{"formula": "CdIn2GeO4", "sg": "P-3m1", "xc": "PBE+D3(BJ)", "conventional cell volume (Z = 1) [Å³]": 123.0, "volume per atom [Å³]": 15.37}
{"formula": "Ta2TiSiC4", "sg": "P3m1", "xc": "SCAN", "cell volume V (Z = 1) [Å³]": 102.3}
{"formula": "Al4S2SeTe", "sg": "No. 156", "xc": "PET-OMAD-S+D3(BJ) (machine-learned potential)", "conventional cell volume [Å³]": 183.8, "number of formula units Z": 1}
{"formula": "BiCl6Cs2Li", "sg": "No. 225", "xc": "MS1", "unit-cell volume (40 atoms) [Å³]": 1226}
{"formula": "O6Sr2TiZr", "sg": "No. 38", "xc": "rigid-ion Morse (force field)", "remark": "doubtful", "unit cell volume (20 atoms) [Å³]": 266.3, "volume per atom [Å³]": 13.31}
{"formula": "C13H14ClN3O2", "sg": "No. 4", "xc": "r2SCAN+rVV10", "volume of the conventional unit cell (66 atoms) [Å³]": 635.6}
{"formula": "HfO5Sc2", "sg": "No. 36", "xc": "WC", "unit cell volume (Z = 4) [Å³]": 425.1}
{"formula": "Zn27Se26", "sg": "F-43m", "xc": "r²SCAN", "cell volume [Å³]": 4810, "number of atoms in the cell": 212, "volume per atom [Å³]": 22.69}
{"formula": "MgMoO4", "sg": "No. 63", "xc": "PET-OMAD-S (machine-learned potential)", "unit cell volume (Z = 4) [Å³]": 314.8}
{"formula": "Mn3MoN4", "sg": "No. 194", "xc": "r²SCAN", "cell volume V [Å³]": 153.9, "number of formula units Z": 2, "volume per atom [Å³]": 9.620}
{"formula": "U2W", "sg": "No. 139", "xc": "HSE03", "conventional cell volume (Z = 2) [Å³]": 111.7, "volume per atom [Å³]": 18.62}
{"formula": "GaPt2Zr", "sg": "No. 131", "xc": "HSE", "cell volume (16 atoms) [Å³]": 265.5}
{"formula": "CaGa2N2", "sg": "No. 58", "xc": "r²SCAN", "unit cell volume [Å³]": 135.0, "number of formula units Z": 2}
{"formula": "MgO6TaV", "sg": "No. 8", "xc": "r²SCAN", "unit cell volume [Å³]": 210.0, "number of formula units Z": 2}
{"formula": "B2 CoHf", "xc": "GGA-PBEsol", "cell volume (2 atoms) [Å³]": 30.23}
{"formula": "Br2Cl4K2Zr", "sg": "No. 87", "xc": "HSE", "unit-cell volume (Z = 2) [Å³]": 572.6, "volume per atom [Å³]": 31.81}
{"formula": "Al2Cu4GaInS8", "sg": "No. 38", "xc": "r²SCAN", "volume of the unit cell [Å³]": 609.4, "number of atoms in the cell": 32, "volume per atom [Å³]": 19.04}
{"formula": "C12H24MnN10O10", "sg": "No. 2", "xc": "r2SCAN+rVV10", "volume of the conventional unit cell [Å³]": 492.5, "number of atoms in the cell": 57}
{"formula": "AsB4NP2", "sg": "No. 156", "xc": "GGA-PBEsol", "unit cell volume (Z = 1) [Å³]": 85.58}
{"formula": "Pb4Sn2Sb2O13", "sg": "Imm2", "xc": "SevenNet-l3i5 (machine-learned potential)", "unit cell volume (42 atoms) [Å³]": 619.7}
{"formula": "Br3Cs2F2Rb3", "sg": "No. 139", "xc": "r2SCAN+rVV10", "unit cell volume (Z = 2) [Å³]": 746.2, "volume per atom [Å³]": 37.31}
{"formula": "chalcopyrite AgInSe2", "xc": "r2SCAN+D4", "unit cell volume [Å³]": 443.8, "number of formula units Z": 4}
{"formula": "MoO12Te3", "sg": "No. 123", "xc": "PET-OMat-S (machine-learned potential)", "cell volume V [Å³]": 222.6, "number of formula units Z": 1, "volume per atom [Å³]": 13.91}
{"formula": "tetragonal LaOCl", "sg": "P4/nmm", "xc": "SevenNet-l3i5+D3(BJ) (machine-learned potential)", "cell volume V (Z = 2) [Å³]": 115.5}